Simulation summary

r2SCAN meta-GGA gives Ir4PtAl5 (P4/mmm) an unscreened free-electron (Drude) plasma energy of 4.82 eV, a lowest bare plasma energy over all polarisations of 4.33 eV, a lowest-energy plasmon of 3.06 eV, an above-plasmon transparency window width of 0.00 eV, a −ε_1/ε_2 at 633 nm of 0.30 and a solar absorptance of an opaque sample of 43 %.
r2SCAN meta-GGA predicts that tetragonal NiRhSi2 (P4mm) has an unscreened free-electron (Drude) plasma energy of 4.72 eV, a lowest bare plasma energy over all polarisations of 4.50 eV, a lowest-energy plasmon of 21.46 eV, an interband threshold energy E_ib of 0.52 eV, a solar absorptance of an opaque sample of 50 % and a luminous transmittance T_lum for a 10 nm thin film of 22 %.
r2SCAN meta-GGA gives rhombohedral Sc4MnGa3 (R-3m) an unscreened free-electron (Drude) plasma energy of 3.71 eV, a lowest bare plasma energy over all polarisations of 3.61 eV, a lowest-energy plasmon of 14.03 eV, a solar absorptance of an opaque sample of 48 %, a luminous transmittance T_lum for a 10 nm thin film of 23 % and a width of the photon-energy range with hyperbolic dispersion of 0.00 eV.
r2SCAN meta-GGA gives Ca2Pt6AlB (R-3m) an unscreened free-electron (Drude) plasma energy of 4.01 eV, a lowest bare plasma energy over all polarisations of 3.89 eV, a solar absorptance of an opaque sample of 46 %, a luminous transmittance T_lum for a 10 nm thin film of 24 %, a width of the photon-energy range with hyperbolic dispersion of 0.00 eV and a mean imaginary part of the interband dielectric function from 800 to 2500 nm of 23.
r2SCAN meta-GGA predicts that tetragonal Ti3NbIn2 (P4/mmm) has an unscreened free-electron (Drude) plasma energy of 3.16 eV, a lowest bare plasma energy over all polarisations of 1.22 eV, a lowest-energy plasmon of 14.38 eV, a solar absorptance of an opaque sample of 45 %, a luminous transmittance T_lum for a 10 nm thin film of 22 % and a width of the photon-energy range with hyperbolic dispersion of 0.04 eV.
r2SCAN meta-GGA predicts that monoclinic Nd2Re3B6 (C2/c) has an unscreened free-electron (Drude) plasma energy of 2.30 eV, a lowest bare plasma energy over all polarisations of 1.86 eV, a lowest-energy plasmon of 18.77 eV, a solar absorptance of an opaque sample of 50 %, a luminous transmittance T_lum for a 10 nm thin film of 23 % and a width of the photon-energy range with hyperbolic dispersion of 0.00 eV.
r2SCAN meta-GGA gives monoclinic Sr4Ir2Ga3 (C2/m) an unscreened free-electron (Drude) plasma energy of 2.92 eV, a lowest bare plasma energy over all polarisations of 2.14 eV, a lowest-energy plasmon of 11.10 eV, a −ε_1/ε_2 at 633 nm of 0.34, a solar absorptance of an opaque sample of 47 % and a luminous transmittance T_lum for a 10 nm thin film of 42 %.
r2SCAN meta-GGA predicts that tetragonal Ti2GaSb3 (P-4m2) has an unscreened free-electron (Drude) plasma energy of 3.55 eV, a lowest bare plasma energy over all polarisations of 1.70 eV, a lowest-energy plasmon of 16.86 eV, a solar absorptance of an opaque sample of 48 %, a luminous transmittance T_lum for a 10 nm thin film of 17 % and a width of the photon-energy range with hyperbolic dispersion of 0.00 eV.